Computed values

We ran r2SCAN+rVV10 on Ni3Se4 (trinickel tetraselenide) [R-3m, No. 166] and found that its lattice parameter a is 3.545 angstrom, its lattice parameter c is 33.07 angstrom, its ρ is 6.810 g/cm^3 and its mean nearest-neighbour distance is 2.330 angstrom. As measured, Ni3Se4 (trüstedite, Fd-3m) has a density of 6.62 g/cm³ (calculated from X-ray cell).

We ran DFT-r2SCAN on Ba2CaPaO6 [P21/c] and found that its Pa–O nearest-neighbor distance is 2.14 angstrom, its Ca–O nearest-neighbor distance is 2.31 angstrom and its Ba–O nearest-neighbor distance is 2.69 angstrom.

We ran r2SCAN with hybrid band edges on amorphous Zr0.8Si0.2O1.71N0.19 on GaN (remark: a learned potential made the glass) and found that its valence-edge offset (barrier for holes) is 0.541 eV.

When CuSiO3 (copper metasilicate) [Pmma, No. 51] (-0.5% biaxial strain parallel to (001)) is calculated with rVV10 (remark: not the ground state), the total magnetic moment per atom is 0.20 μB per atom.

When In2(C2O4)3·6H2O [P21/c] is calculated with DFT-HSE06, the calculated energy gap is 5.49 eV.

When Y2NiSn6 [Cmmm, No. 65] is calculated with DFT-r2SCAN, the worst-axis resistivity scaling figure of merit ρ_0 × λ is 57.8 ×10⁻¹⁶ Ω m².

When monolayer WSi2N4 on TaN(110) is calculated with r2SCAN+rVV10 (remark: the sheet didn't stay whole), the unrelaxed W_sep is 1.43 J/m², the interfacial separation d_int is 2.51 angstrom, the contact work function is 4.21 eV and the change in E_vac after adding the 2D layer is -0.778 eV.

We ran DFT-HSE06 on Ag2CdZn3Ga2S8 [P1, No. 1] and found that its calculated minimum direct band gap is 2.63 eV, its calculated energy gap including spin-orbit interaction is 2.62 eV, its ρ is 4.44 g/cm^3 and its formation energy ΔE_cp relative to the most competing phases is 7 meV per atom.

When Pd5Cu3 [Fmmm] is calculated with DFT-r2SCAN, the volume-normalized absorption cross section of a small nanosphere in water (400–700 nm) is 19 μm²/μm³ and the volume-normalized absorption cross section of a small nanosphere in water (700–1350 nm) is 3.9 μm²/μm³.

We ran HSE06 + spin-orbit coupling on Sc2Rh5SiB2 [P4/mbm, No. 127] and found that its intrinsic Seebeck coefficient at room temperature is -9 μV/K, its intrinsic Seebeck coefficient at 600 K is -18 μV/K and its intrinsic Seebeck coefficient at 900 K is -25 μV/K.

When the (3 1 1) surface plane of face-centered cubic praseodymium is calculated with DFT-r2SCAN, the E_vac − E_F is 2.89 eV. Measurements on Pr (P63/mmc) find a work function of 2.7 eV (value at 0 K).

When TiGeO3 [I4/m, No. 87] is calculated with r2SCAN+U+rVV10, the ΔE_hull is 195 meV per atom and the ρ is 4.09 g/cm^3.

When YVGe [P4/nmm, No. 129] is calculated with DFT-r2SCAN, the real relative permittivity (n² − k²) at 633 nm is 5.5 and the absorptive part ε_2 of the complex permittivity for 633 nm light is 21.

When Ag2CdSnTe2Se2 [Fmm2, No. 42] is calculated with r2SCAN+rVV10, the Sn–Se nearest-neighbor distance is 2.59 angstrom, the Ag–Se nearest-neighbor distance is 2.62 angstrom, the Cd–Se nearest-neighbor distance is 2.69 angstrom and the Sn–Te nearest-neighbor distance is 2.76 angstrom.

We ran LAK on β-magnesium silicide (+1% biaxial strain parallel to (111)) and found that its energy difference ΔE with respect to the unstrained lattice is 1.923 meV per atom and its ⟨σ_∥⟩ (tension positive) is 1.449 GPa.

When Bi5Al2O12 [C2/m, No. 12] is calculated with DFT-r2SCAN, the plasma energy is 0.93 eV, the Fermi velocity v_F (rms) is 1.19 ×10⁵ m/s, the resistivity–mean free path product (ρλ) is 74.9 ×10⁻¹⁶ Ω m², the lowest free-carrier plasma energy is 0.61 eV, the maximum plasma energy ħω_p is 1.24 eV and the resistivity–mean free path product along the best axis is 44.8 ×10⁻¹⁶ Ω m².

We ran MACE-MPA-0 (machine-learned potential) on AgPbBi [C2/m, No. 12] and found that its enthalpy of formation is 0.05 eV atom⁻¹.

When half-Heusler TiIrSn is calculated with DFT-r2SCAN, the perceptual lightness L* is 80, the CIELAB a* is -4, the b* is 6 and the chroma in the CIE L*a*b* colour space is 8.

When the (1 1 0) surface plane of CuSn2Sb3 [Cc, No. 9] (terminated by a half-occupied layer of Sb over Cu) is calculated with r2SCAN+rVV10, the E_vac − E_F is 4.66 eV.

When C14H18BrClN2 [P-1, No. 2] is calculated with r2SCAN+rVV10, the electron density-of-states effective mass is 12 m_0, the effective density of states for electrons at room temperature is 1.1e+21 cm⁻³, the energy difference between the first and second conduction bands is 0.08 eV, the m*_DOS,h is 17 m_0, the VB effective density of states at room temperature is 1.7e+21 cm⁻³ and the energy spacing of the two uppermost valence bands is 0.00 eV.

When K3Cu3P2 [R-3m] (at 2 GPa) is calculated with DFT-HSE06, the calculated minimum direct band gap is 2.088 eV.

We ran r2SCAN+U on the (1 1 0) surface plane of Na2CuCrF7 [Pnma, No. 62] (terminated by a half-occupied layer of F over F, F, 2 F, 2 F, Na4Cu2Cr2, 2 F, 2 F, F, F, 2 F and F, from the bulk band edges) and found that its valence band maximum below the vacuum level is 6.64 eV.

When CuInSn4 [C2/c, No. 15] is calculated with DFT-r2SCAN, the unscreened Drude plasma frequency ħω_p is 5.87 eV, the smallest eigenvalue of the unscreened plasma frequency tensor is 5.22 eV, the lowest-energy plasmon is 12.93 eV, the LSPR quality factor −ε′/ε″ (λ = 633 nm) is 1.1, the α_s (opaque sample) is 18 % and the luminous transmittance T_lum for a 10 nm thin film is 13 %.

We ran MACE-MPA-0 (machine-learned potential) on La2OS2 [Ibam, No. 72] and found that its wavenumber of the lowest-lying optical phonon at the Brillouin zone centre (negative if imaginary) is 90.85 cm⁻¹.